{"formula": "PdAgCuIn", "sg": "P3m1", "xc": "DFT (PBE)", "cell volume V [Å³]": 68.42, "number of formula units Z": 1, "volume per atom [Å³]": 17.10}
{"formula": "GaAlSeS", "sg": "P3m1", "xc": "HSE06+D3", "cell volume V [Å³]": 94.45, "number of formula units Z": 1}
{"formula": "TaVO5", "sg": "C2/m", "xc": "DFT (PBE)", "cell volume V [Å³]": 369.0, "number of formula units Z": 4}
{"formula": "Mg2CdY3Cu3", "sg": "Amm2", "xc": "hybrid DFT (HSE06)", "cell volume V (Z = 2) [Å³]": 387.2, "volume per atom [Å³]": 21.51}
{"formula": "CuAl2S4", "sg": "P-42m", "xc": "DFT (r2SCAN)", "cell volume V (Z = 1) [Å³]": 141.3}
{"formula": "Pt7AuO15F", "sg": "P31", "xc": "B3LYP", "cell volume V (Z = 3) [Å³]": 755.3}
{"formula": "NaLaZr2O6", "sg": "P4/mmm", "xc": "MACE-MPA-0+D3(BJ) (machine-learned potential)", "cell volume V (10 atoms) [Å³]": 141.5, "volume per atom [Å³]": 14.15}
{"formula": "PrCuO2", "sg": "P63/mmc", "xc": "DFT (r2SCAN)", "cell volume V (Z = 2) [Å³]": 141.5}
{"formula": "Zr3IrNi3Si5", "sg": "R3m", "xc": "DFT (PBEsol)", "cell volume V (hexagonal axes) [Å³]": 577.5, "number of formula units Z": 3, "volume per atom [Å³]": 16.04}
{"formula": "Rb2BaNb2O7", "sg": "C2/m", "xc": "DFT (r2SCAN)", "cell volume V [Å³]": 372.0, "number of atoms in the cell": 24, "volume per atom [Å³]": 15.50}
{"formula": "Co2NCl", "sg": "P-4m2", "xc": "PET-OMat-S (machine-learned potential)", "cell volume V [Å³]": 52.23, "number of atoms in the cell": 4, "volume per atom [Å³]": 13.06}
{"formula": "Mg3Zn3Se5Te", "sg": "P3m1", "xc": "DFT (PBEsol)", "cell volume V [Å³]": 302.1, "number of atoms in the cell": 12}